First-principles data

At the DFT (r2SCAN) level, W<sub>3</sub>MoO<sub>12</sub> [Cm] shows a unit-cell volume of 447.6 Å³ and a number of atoms in the cell of 32.
According to SevenNet-l3i5 (machine-learned potential), SnGe<sub>4</sub> [I-4m2] has a unit-cell volume of 516.5 Å³, a number of atoms in the cell of 20 and a volume per atom of 25.82 Å³.
According to r²SCAN+D3(BJ)-ATM+SOC, ScK<sub>2</sub>Cl<sub>5</sub> [P4/mmm] has a unit cell volume of 243.4 Å³ and a number of atoms in the cell of 8.
According to PET-MAD-S 1.6 (machine-learned potential), Rb<sub>2</sub>GeBr<sub>4</sub> [I4/mmm] has a volume of the unit cell of 513.4 Å³ and a number of atoms in the cell of 14.
At the MACE-MPA-0 (machine-learned potential) level, RhSn4 [P3121] shows a unit-cell volume of 352.9 Å³ and a number of formula units Z of 3.
At the DFT-PBEsol level, zinc blende HgTe shows a volume of the unit cell (Z = 4) of 275.9 Å³ and a volume per atom of 34.49 Å³.
At the MS-B86bl level, InCuRu [P4/nmm] shows a cell volume V (Z = 2) of 90.31 Å³.
According to PET-OMat-S (machine-learned potential), W<sub>4</sub>Nb [R-3m] has a volume of the conventional unit cell (hexagonal axes, 15 atoms) of 247.9 Å³.
At the vdW-DF3-opt1 level, Ta<sub>6</sub>HfP<sub>4</sub> [P-6m2] shows a conventional cell volume (11 atoms) of 175.9 Å³.
According to DFT (r2SCAN), Pt<sub>3</sub>NiTe<sub>4</sub> [Fmmm] has a volume of the unit cell of 824.2 Å³ and a number of atoms in the cell of 32.
At the EAM (force field) level, Pd<sub>4</sub>CoFeTa<sub>2</sub> [Cmmm] (remark: doubtful: it relaxed to a cell whose proportions differ from the given one's by over 8%) shows a unit cell volume of 234.5 Å³ and a number of atoms in the cell of 16.
According to PET-OMat-S (machine-learned potential), NiCu<sub>4</sub>La [Cmmm] has a conventional cell volume of 185.3 Å³ and a number of atoms in the cell of 12.
At the DFT (r2SCAN) level, Ga<sub>3</sub>Ni<sub>4</sub>Ta [R-3m] shows a conventional cell volume (hexagonal axes) of 301.4 Å³ and a number of atoms in the cell of 24.
At the PET-OMAD-S (machine-learned potential) level, Rb<sub>2</sub>ClF [P4/mmm] shows a volume of the unit cell of 119.1 Å³, a number of formula units Z of 1 and a volume per atom of 29.78 Å³.
At the EAM (force field) level, 3C-Ag shows a volume of the unit cell (4 atoms) of 68.40 Å³ and a volume per atom of 17.10 Å³.
According to optB86b-vdW, Sc2CBr2 [R-3m] has a cell volume V (hexagonal axes, Z = 3) of 296.4 Å³.
At the MS-B86bl level, BiSn<sub>2</sub>SbSe<sub>5</sub> [Cm] shows a cell volume V of 529.3 Å³, a number of formula units Z of 2 and a volume per atom of 29.41 Å³.
At the PBE+U level, V<sub>5</sub>Li<sub>2</sub>Na<sub>2</sub>O<sub>12</sub> [P-3] shows a volume of the unit cell (21 atoms) of 226.2 Å³.
According to PET-OMat-S (machine-learned potential), TiO<sub>2</sub> [P6<sub>4</sub>22] has a conventional cell volume (9 atoms) of 182.1 Å³.
At the optB88-vdW level, Ca2Sn2SiP [P4mm] shows a unit cell volume of 164.3 Å³ and a number of formula units Z of 1.
According to DFT (r2SCAN), AgAcOTe [P4/nmm] has a cell volume V (Z = 2) of 190.5 Å³.
According to DFT (r2SCAN), Ba2Pd6ZnSi [R-3m] has a volume of the conventional unit cell (hexagonal axes, 30 atoms) of 635.7 Å³ and a volume per atom of 21.19 Å³.
According to DFT-PBEsol, SnGa<sub>2</sub>CsGe<sub>3</sub>Te<sub>2</sub> [Amm2] has a unit cell volume (Z = 2) of 533.9 Å³ and a volume per atom of 29.66 Å³.
At the r²SCAN+U level, CoPt2RhO5 [Imm2] shows a volume of the conventional unit cell of 207.2 Å³, a number of atoms in the cell of 18 and a volume per atom of 11.51 Å³.
At the DFT (r2SCAN) level, Ti<sub>2</sub>ZrSi [P4/mmm] shows a volume of the conventional unit cell of 1412 Å³ and a number of atoms in the cell of 80.
At the M06-SX level, Li3N [Pm-3m] shows a unit cell volume (4 atoms) of 56.39 Å³.
According to SevenNet-0 (machine-learned potential), Au<sub>7</sub>PtTi [Imm2] (remark: doubtful: it relaxed to a cell whose proportions differ from the given one's by over 8%) has a unit cell volume of 314.8 Å³ and a number of atoms in the cell of 18.
According to r²SCAN+rVV10, Be<sub>2</sub>ZnS<sub>3</sub> [Cc] has a volume of the conventional unit cell (Z = 4) of 380.6 Å³ and a volume per atom of 15.86 Å³.
At the DFT (r2SCAN) level, PdLi<sub>6</sub>Br<sub>8</sub> [Pmmm] shows a volume of the unit cell (15 atoms) of 345.6 Å³.
According to r²SCAN+rVV10, As2Ga2S3Te3 [R3m] has a cell volume V (hexagonal axes) of 699.6 Å³, a number of atoms in the cell of 30 and a volume per atom of 23.32 Å³.
According to DFT (r2SCAN), ReIr [P4/mmm] has a conventional cell volume of 28.70 Å³ and a number of atoms in the cell of 2.
According to DFT (r2SCAN), Zn<sub>2</sub>CaSb<sub>2</sub> [P-3m1] has a cell volume (5 atoms) of 127.4 Å³ and a volume per atom of 25.49 Å³.